{"formula": "tetragonal MnCuSe2", "sg": "P-4m2, No. 115", "xc": "HSEsol", "total spin moment [μB/formula unit]": 4.0}
{"formula": "tetragonal MoCoZn2", "sg": "P4/mmm, No. 123", "xc": "r2SCAN", "remark": "another spin order may be lower", "total spin moment [μB/formula unit]": 1.82}
{"formula": "orthorhombic Cs2ZrSe3", "sg": "Cmcm, No. 63", "xc": "r²SCAN+rVV10", "total spin moment [μB/formula unit]": 0.00}
{"formula": "RbLi6Te", "sg": "P4/mmm", "xc": "PBEsol", "total spin moment [μB/formula unit]": 0.00}
{"formula": "triclinic Li7CuFe2O10", "sg": "P-1, No. 2", "xc": "r²SCAN+U", "remark": "the magnetic order is undecided", "total spin moment [μB/formula unit]": 2.0}
{"formula": "orthorhombic OsAsTe", "sg": "Fdd2, No. 43", "xc": "r2SCAN", "total spin moment [μB/formula unit]": 0.00}
{"formula": "MnSn2", "sg": "Pnnm", "xc": "optB86b-vdW", "remark": "not the ground state", "total spin moment [μB/formula unit]": 2.73}
{"formula": "CuCr2Te4", "sg": "Fd-3m", "xc": "r2SCAN", "total spin moment [μB/formula unit]": 5.48}